Calculations on YVPd6 [P4/mmm] with r2SCAN yield a states at the Fermi level per eV per atom of its element (Y 4d) of 0.17, a states at the Fermi level per eV per atom of its element (V 3d) of 1.54 and a states at the Fermi level per eV per atom of its element (Pd 4d) of 0.19.
Calculations on LiLaBi2 [P4/nmm] with r²SCAN+rVV10 yield a field gradient Vzz (Li) of 0.00 ×10²¹ V/m², a field gradient Vzz (La) of 6.20 ×10²¹ V/m², a field gradient's asymmetry (La) of 0.00, a quadrupole coupling size (La) of 30.9 MHz and a highest NQR line (La) of 6.61 MHz.
Calculations on Eu2SF2 [P-3m1] with r2SCAN yield an energy above hull of 19 meV/atom, a cohesive energy of 5.23 eV/atom and a density of 6.22 g/cm³.
With r2SCAN, we obtain for layered perovskite NaYTiO4 [Pbcm] an energy above hull of 21 meV/atom, a cohesive energy of 6.29 eV/atom and a density of 4.27 g/cm³.
With r2SCAN, we obtain for a defect pair of a gallium dopant on an aluminum site and a missing oxygen atom in θ-Al2O3 a transition level above valence band (0/-1) of 5.43 eV and a transition level above valence band (-1/-2) of 5.63 eV.
Calculations on Zr3NiRhPdAl3 [P-6] with r2SCAN yield a resistivity rise at 300 K of 0.36 % per K, a resistivity at 77 K of 7.7 μΩ cm, a resistivity of 8nm wire along best of three axes at 300 K of 23 μΩ cm, a current weighted mean free path at 300 K of 8.4 nm, a Drude lifetime at 300 K of 13 fs and an electronic thermal conductivity by Wiedemann Franz at 300 K of 17 W/(m K).
With LDA, we obtain for a lead dopant on an aluminum site (12-fold site) in CaRhAl5 [P4/mmm] (1 out of 20) a substitution energy of 0.10 eV.
Calculations on As on Si's site in Ag10Si4O13 [P-1] (site 2i at 0.07 0.97 0.25) with HSE06 yield a transition level above valence band (+1/0) of 1.58 eV and a transition level below conduction band (+1/0) of 0.05 eV.
With r2SCAN, we obtain for Sc2Mg2PdPt2Zn [P-4m2] (remark: metallic, and in good metals electrons carry most of the heat) a bulk over shear modulus of 2.89, a longitudinal sound speed of 4.41 km/s, a transverse sound speed of 2.15 km/s, a mean sound speed of 2.41 km/s, a Debye temperature of 280 K and a minimum lattice thermal conductivity of 0.74 W/(m K).
Calculations on Ga2TeSe [P-3m1] with BEEF-vdW yield a mean electron mass of 0.12 m_e.
With r²SCAN+U, we obtain for CsMnCr2O8 [P-1] a Neel temperature of 24 K, a mean field temperature of 59 K, a Curie Weiss temperature of -40 K, a magnon bandwidth of 8.9 meV and a fastest magnon speed of 4.9 km/s.
With MS-PBEl, we obtain for Ge2H12B2N2 [P2_1/c] (under an applied pressure of 2 GPa) a hole mass (harmonic mean over directions) of 1.361 m_e.
Calculations on CsCdBrCl2 [P4/mmm] with r²SCAN + SOC yield a valence spin splitting of 0.00 meV, a valence spin splitting coefficient α of 0.00 eV Å, a conduction spin splitting of 0.00 meV and a conduction spin splitting coefficient α of 0.00 eV Å.
Calculations on Ag2MgGeTe4 [I-4] with strained cells' levels (r²SCAN, without spin-orbit coupling) yield a holes' deformation potential of 1.8 eV.
Calculations on Ca2Pd3Bi4 [I4/mmm] with r2SCAN yield an energy of formation of -0.59 eV/atom.
With r2SCAN, we obtain for Ta2MnCo9 [P4/mmm] a computed band gap of 0.00 eV.